{"formula": "NbFe2Al", "sg": "Fm-3m", "case": "keeping the VFe2Al lattice", "xc": "WC", "maximum local spin moment [μB]": 0.000}
{"formula": "Ni2GaAl2Ge", "sg": "P-4m2", "xc": "r²SCAN, from the optical spectrum", "conduction-electron plasma energy [eV]": 7.13}
{"formula": "Ga3AlN4", "sg": "I-42m", "xc": "DFT (PBEsol)", "lowest optical phonon frequency at Γ (imaginary shown as negative) [cm^-1]": 201.6, "lattice thermal conductivity at 300 K, averaged over x, y and z [W/(m K)]": 112.3, "300 K lattice thermal conductivity (LTC) transverse to the c axis [W/(m K)]": 114.1, "c-axis component of the lattice thermal conductivity tensor at 300 K [W/(m K)]": 108.7, "average κ_L at 300 K (isotopically pure) [W/(m K)]": 122.3}
{"formula": "WC-type MoN", "sg": "P-6m2", "xc": "DFT (PBEsol)", "DOS within ~0.2 eV of E_F [states/eV per atom]": 0.550, "mean magnitude of the group velocity on the Fermi surface [10⁵ m/s]": 6.224}
{"formula": "TiMo", "sg": "Pm-3m", "xc": "DFT (PBE)", "bulk modulus B [GPa]": 173}
{"formula": "Li2Ni5FeO8", "sg": "Cmmm", "xc": "r²SCAN+U", "theoretical density [g cm⁻³]": 5.75, "energy above the convex hull of competing phases [meV per atom]": 25, "electronic DOS g(E_F) [per eV per atom]": 0.13}
{"formula": "EuSiB2O6", "sg": "P1", "xc": "DFT (r2SCAN)", "remark": "the magnetic order is undecided", "maximum on-site magnetic moment [μB]": 6.80, "μ_0M_s [T]": 0.80, "energy advantage of parallel spin alignment over the best alternative arrangement [meV per magnetic atom]": 0.0}
{"formula": "NaTaAs2", "sg": "R-3m", "xc": "DFT-LDA", "DOS within ~0.2 eV of E_F [states/eV per atom]": 0.375, "mean magnitude of the group velocity on the Fermi surface [10⁵ m/s]": 5.052}